First-principles data

At the DFT-r2SCAN level, K3Ho(PO4)2 in P21/m shows a hydrostatic bulk modulus of 60.0 GPa.
According to DFT-r2SCAN, Au4 In2 La1 Mg1 in R3̄m has a resistivity times mean free path along worst axis of 24.8 ×10⁻¹⁶ Ω m².
According to DFT-r2SCAN, Au1 Rh1 Zn2 in I4/mmm has a field gradient Vzz (Rh) of 4.98 ×10²¹ V/m², a field gradient's asymmetry (Rh) of 0.00, a field gradient Vzz (Zn) of -1.87 ×10²¹ V/m², a field gradient's asymmetry (Zn) of 0.00, a quadrupole coupling size (Zn) of 5.53 MHz and a highest NQR line (Zn) of 1.66 MHz.
At the DFT-r2SCAN level, Pd1 Sn3 V12 in Pmmm shows a states at the Fermi level per eV per atom of its element (V 3d) of 1.13, a states at the Fermi level per eV per atom of its element (Pd 4d) of 0.32, a states at the Fermi level per eV per atom of its element (Sn 5s) of 0.013 and a states at the Fermi level per eV per atom of its element (Sn 5p) of 0.17.